Computed values

- monoclinic AsFeO4: r2SCAN+U cell volume (24 atoms) 301.0 Å³
- CaMgRb2Sb2 (P-4m2): revTPSS cell volume (Z = 1) 225.7 Å³, volume per atom 37.62 Å³
- As4CaY3 (P2/c): r2SCAN+rVV10 cell volume (Z = 2) 398.1 Å³
- BiFe2Y5 (I4/mcm): r2SCAN meta-GGA cell volume 848.6 Å³, number of formula units Z 4, volume per atom 26.52 Å³